DFT results

compound  symmetry  method  remark  magnetic moment [μB/formula unit]
L12 Fe3Pt  Pm-3m  HSE06+D3  -  9.75
scheelite-type GdVO4  -  BEEF-vdW  other calculations of this phase find no net moment  7.00
tetragonal NiCo3Al2  P4/mmm  r2SCAN meta-GGA  doubtful; another spin order may be lower  2.84
trigonal Dy2CF2  P-3m1  WC  other calculations of this phase find no net moment  10.0
Sr3CaS4  Cmmm  r2SCAN meta-GGA  -  0.00
tetragonal CuGa3As2Te2  P-4m2  HSE06+D3  -  0.00
orthorhombic Cd3MnTe4  Pmm2  r2SCAN+rVV10  -  0.00
tetragonal Nb5CoRh2  P-4m2  GGA-PBE  -  0.00
cubic Li4BrCl3  Pm-3m  r2SCAN meta-GGA  -  0.00
cubic Rb2YPuO6  Fm-3m  r2SCAN meta-GGA  -  0.00
rhombohedral NbMoSn2  R-3m  r2SCAN meta-GGA  -  0.00
monoclinic Zr3TiF15  C2/c  r2SCAN+U  -  1.00
tetragonal BaZn2Sb2  I4/mmm  r2SCAN meta-GGA  -  0.00
rhombohedral ScCoF6  R-3  PBEsol+SOC  other calculations of this phase find no net moment  3.99
orthorhombic MoVSe4  Cmmm  vdW-DF  another spin order may be lower  0.74
cubic ErCoSb  F-43m  r2SCAN meta-GGA  4f moments left out  0.00
cubic ZrTaCo4  F-43m  r2SCAN meta-GGA  -  4.97
monoclinic FeWCl5  C2/c  r2SCAN+U+rVV10  -  0.00
hexagonal Mg2InN  P63/mmc  r2SCAN meta-GGA  -  0.00
rhombohedral KHoO2  R-3m  r2SCANh  4f moments left out  0.00
Mn7Cr  I4/mmm  r2SCAN meta-GGA  doubtful; another spin order may be lower  7.00
monoclinic GeSi2O6  C2/c  r2SCAN meta-GGA  -  0.00
orthorhombic Sc2Au3Ga5  Cmc21  r2SCAN meta-GGA  -  0.00
tetragonal RuAgSn4  I4/mcm  r2SCAN+rVV10  -  0.00